crystal, symmetry, system, method, result
TlUO8HSe2, P2_1/c, -, DFT (r2SCAN), volume 16.6 Å³ per atom
TiCs2Te3, Cmcm, -, r2SCAN+rVV10 shifted to the HSE06 gap, refractive index at long wavelengths 2.67; electronic permittivity 7.13; refractive index at 589 nm 2.78; birefringence at long wavelengths 0.762; birefringence at 589 nm 0.404; onset of direct absorption at 1 per μm 1.16 eV
ordered CdSe0.5S0.5, P-4m2, -, DFT (r2SCAN), powder d 18.8 pm/V; largest d with pump and harmonic polarised alike 25.7 pm/V; Miller ratio 0.150 pm/V
mitscherlichite (K2CuCl4·2H2O), -, "(100) facet, 2 Cl termination above 2 H, from the bulk band edges", hybrid DFT (HSE06), surface ionization energy 8.69 eV
Mg2Ga2Al3, Cmmm, -, DFT (r2SCAN), unscreened plasma energy of free electrons 8.73 eV; least unscreened plasma energy over polarisations 8.28 eV; lowest plasmon 14.15 eV; plasmonic quality −ε1/ε2 at 633 nm 1.5; sunlight absorbed by an opaque piece 14 %; daylight through a 10 nm film 11 %
UAcCs2S4, P2/m, -, r2SCAN+rVV10, site moments (U) 2.62 μB
rosiaite-type PbSb2O6, -, -, DFT (r2SCAN), energy above hull 0.0 meV/atom; cohesive energy 4.32 eV/atom; density 6.85 g/cm³; formation energy with spin-orbit coupling -1.502 eV/atom
NbScSb, Pnma, -, DFT (r2SCAN), "electrons per atom (filled shells, Sc 3d) 1.9; band centre from the Fermi level (filled shells, Sc 3d) -1.64 eV; electrons per atom (filled shells, Nb 4d) 4.5; band centre from the Fermi level (filled shells, Nb 4d) -1.78 eV; electrons per atom (filled shells, Sb 5s) 1.4; band centre from the Fermi level (filled shells, Sb 5s) -10.23 eV"